Calculated properties

r²SCAN+rVV10 gives B2C8HgN8 (space group P-3m1) an electron effective mass in the ab plane of 1.2 m0 and a me*[001] of 2.1 m0.

r²SCAN+U+rVV10 predicts that Cl8CsHg2Mn (space group P-1) has an electron m* at 2° relative to the c axis of 2.4 m0 and an effective mass mn* for electrons 16° away from [110] of 28 m0.

r²SCAN+rVV10 gives S3SrTe (space group P212121) an effective mass of electrons along the crystallographic a axis of 0.42 m0, a me*[001] of 2.1 m0 and an effective electron mass in the b direction of 4.9 m0.

r2SCAN meta-GGA predicts that NaYP2S6 (space group P-1) has an electron effective mass in a direction tilted 40 degrees from the perpendicular to the ab plane of 0.74 m0, a mn* at 7° to the bc-plane normal of 1.5 m0 and a me* at 41° from b of 2.0 m0.

r²SCAN+rVV10 gives Cl4F2TaTl2 (space group C2/m) an effective electron mass in the b direction of 8.6 m0, an electron effective mass at 5° from the a axis of 10 m0 and an electron effective mass in a direction tilted 5 degrees from the perpendicular to the ab plane of 24 m0.

r2SCAN meta-GGA predicts that Tc2O2F3 (space group C2/c) has an electron m* at 26° relative to the c axis of 3.0 m0, an effective electron mass in the b direction of 5.7 m0 and an effective mass mn* for electrons 18° away from [101] of 6.6 m0.

r2SCAN meta-GGA gives Ce2HS2F (space group P-6m2) an electron effective mass in the ab plane of 4.5 m0 and a me*[001] of 1.5 m0.

r²SCAN+U predicts that Cr3Fe2O12 (space group P-1) has an electron effective mass at 5° from the a axis of 11 m0, an electron effective mass in a direction tilted 8 degrees from the perpendicular to the ab plane of 22 m0 and a me* at 14° from b of 46 m0.

r2SCAN meta-GGA predicts that AuO6PuRb2 (space group I4/mmm) has an electron effective mass in the ab plane of 2.7 m0.

r²SCAN+rVV10 predicts that ClO3SbTe (space group Pnma) has an effective electron mass in the b direction of 0.66 m0, a me*[001] of 1.7 m0 and an effective mass of electrons along the crystallographic a axis of 1.9 m0.

r²SCAN+rVV10 predicts that C10H8N4O2 (space group P-1) has an electron effective mass m* along a direction tilted 20° from the reciprocal axis b* of 5.4 m0, an electron effective mass at 13° from the a axis of 7.3 m0 and an electron effective mass in a direction tilted 16 degrees from the perpendicular to the ab plane of 40 m0.

r2SCAN meta-GGA gives O9SrV3 (space group C2221) an effective electron mass in the b direction of 5.2 m0, an effective mass of electrons along the crystallographic a axis of 7.0 m0 and a me*[001] of 7.8 m0.

r²SCAN+U gives Li4O10V5 (space group P1) a conduction-band effective mass along the [101] axis of 5.0 m0 and an effective mass mn* for electrons 24° away from [10−1] of 39 m0.

r²SCAN+U gives Cu5MnF12 (space group C2/m) an effective electron mass in the b direction of 2.0 m0 and an effective mass of electrons along the crystallographic a axis of 2.1 m0.

r²SCAN+rVV10 gives K2MnS2 (space group Ibam) an effective mass of electrons along the crystallographic a axis of 0.52 m0, a me*[001] of 0.57 m0 and an effective electron mass in the b direction of 0.65 m0.

r²SCAN+rVV10 gives BrHg2IS (space group C2/m) a mn* at 16° to the bc-plane normal of 0.21 m0, an effective electron mass in the b direction of 0.23 m0 and an electron m* at 16° relative to the c axis of 0.40 m0.

r2SCAN meta-GGA gives AgTaP2O6(P2O7) (space group P212121) an effective electron mass in the b direction of 5.8 m0, an effective mass of electrons along the crystallographic a axis of 10 m0 and a me*[001] of 30 m0.

r2SCAN meta-GGA gives K2O7Pa2Sr (space group I4/mmm) an electron effective mass in the ab plane of 9.7 m0.

r²SCAN+rVV10 gives Pa2Se5Tl2 (space group Cmce) a me*[001] of 2.1 m0, an effective electron mass in the b direction of 5.8 m0 and an effective mass of electrons along the crystallographic a axis of 12 m0.

r2SCAN meta-GGA predicts that Na3O4Pt (space group P2/c) has an electron effective mass in a direction tilted 2 degrees from the perpendicular to the ab plane of 19 m0, an effective electron mass in the b direction of 28 m0 and an electron effective mass at 2° from the a axis of 34 m0.

r²SCAN+rVV10 gives H3LiSe2 (space group C2/m) an electron effective mass in a direction tilted 8 degrees from the perpendicular to the ab plane of 0.34 m0, an effective electron mass in the b direction of 0.53 m0 and an electron effective mass at 8° from the a axis of 0.64 m0.

r2SCAN meta-GGA gives Al2S4Zn (space group I-4) an electron effective mass in the ab plane of 0.38 m0 and a me*[001] of 0.87 m0.

r2SCAN meta-GGA predicts that HgNaO4P (space group Cmcm) has a me*[001] of 0.20 m0, an effective electron mass in the b direction of 0.56 m0 and an effective mass of electrons along the crystallographic a axis of 0.77 m0.

r2SCAN meta-GGA gives CuLi4O6Te (space group C2) an effective electron mass in the b direction of 7.8 m0 and an electron effective mass at 4° from the a axis of 20 m0.